Computed values

| formula | space group | theory | RPA equilibrium volume [Å^3/atom] |
|---|---|---|---|
| Co2MnO6H | Pmn2_1, no. 31 | the RPA on the volume (on r2SCAN's orbitals) | 8.16 |